Simulation summary

- ZnY2Ge in P21/m: r2SCAN shear modulus 48.3 GPa, Young's modulus 119 GPa, Poisson ratio 0.23, density 5.62 g/cm³, hydrostatic bulk modulus 74.1 GPa, universal anisotropy index 0.46
- V3La5O7S6 in Pmmn: r2SCAN shear modulus 60 GPa, Young's modulus 153 GPa